Computed values

Cu2ZnAl (Pmm2) by DFT-r2SCAN -> energy above hull 13 meV/atom, cohesive energy 3.39 eV/atom, states at Fermi level 0.22 per eV per atom, unenhanced Sommerfeld coefficient 2.12 mJ/(mol K²), density 7.17 g/cm³
tetragonal Ag2 Ca1 Pd4 (I4/mmm) by DFT-r2SCAN -> energy above hull 70 meV/atom, cohesive energy 3.75 eV/atom, states at Fermi level 0.30 per eV per atom, unenhanced Sommerfeld coefficient 4.97 mJ/(mol K²), density 9.13 g/cm³
La5CoZn2 (Pbam) by DFT-r2SCAN -> energy above hull 27 meV/atom, cohesive energy 3.59 eV/atom, states at Fermi level 1.07 per eV per atom, unenhanced Sommerfeld coefficient 20.16 mJ/(mol K²), density 6.38 g/cm³
rhombohedral C1 N1 Zr2 (R-3m) by DFT-r2SCAN -> energy above hull 8 meV/atom, cohesive energy 7.47 eV/atom, states at Fermi level 0.25 per eV per atom, unenhanced Sommerfeld coefficient 2.32 mJ/(mol K²), density 6.88 g/cm³
orthorhombic Cu1 Si1 Ti1 (Pnma) by DFT-r2SCAN -> energy above hull 0.0 meV/atom, cohesive energy 4.99 eV/atom, states at Fermi level 0.56 per eV per atom, unenhanced Sommerfeld coefficient 3.96 mJ/(mol K²), density 5.68 g/cm³
Ca2Mg2Zn (R-3m) by DFT-r2SCAN -> energy above hull 67 meV/atom, cohesive energy 1.92 eV/atom, states at Fermi level 0.64 per eV per atom, unenhanced Sommerfeld coefficient 7.55 mJ/(mol K²), density 2.40 g/cm³
rhombohedral Np3 S8 Ti1 Tl3 (R-3m) by r2SCAN+rVV10 -> energy above hull 58 meV/atom, cohesive energy 4.89 eV/atom, states at Fermi level 0.12 per eV per atom, unenhanced Sommerfeld coefficient 4.3 mJ/(mol K²), density 6.68 g/cm³, formation energy with spin-orbit coupling -1.406 eV/atom
tetragonal Al1 Co3 Ga2 (P4/mmm) by DFT-r2SCAN -> energy above hull 0.0 meV/atom, cohesive energy 4.22 eV/atom, states at Fermi level 0.30 per eV per atom, unenhanced Sommerfeld coefficient 4.26 mJ/(mol K²), density 8.23 g/cm³
trigonal Pt2 S3 Sn1 (P-3m1) by DFT-r2SCAN -> energy above hull 143 meV/atom, cohesive energy 4.34 eV/atom, states at Fermi level 0.46 per eV per atom, unenhanced Sommerfeld coefficient 6.42 mJ/(mol K²), density 8.57 g/cm³, formation energy with spin-orbit coupling -0.415 eV/atom
tetragonal Pd9 Sn2 Ti1 (P4/mmm) by DFT-r2SCAN -> energy above hull 0.0 meV/atom, cohesive energy 4.56 eV/atom, states at Fermi level 0.20 per eV per atom, unenhanced Sommerfeld coefficient 5.6 mJ/(mol K²), density 11.03 g/cm³, formation energy with spin-orbit coupling -0.551 eV/atom
tetragonal Ag3 Pd12 Sb1 (P4/mmm) by DFT-r2SCAN -> energy above hull 27 meV/atom, cohesive energy 3.89 eV/atom, states at Fermi level 0.97 per eV per atom, unenhanced Sommerfeld coefficient 36.6 mJ/(mol K²), density 11.44 g/cm³, formation energy with spin-orbit coupling -0.120 eV/atom
tetragonal Ge1 Pt1 Sn2 Sr1 (I4mm) by DFT-r2SCAN -> energy above hull 0.0 meV/atom, cohesive energy 4.23 eV/atom, states at Fermi level 0.26 per eV per atom, unenhanced Sommerfeld coefficient 3.05 mJ/(mol K²), density 8.14 g/cm³, formation energy with spin-orbit coupling -0.644 eV/atom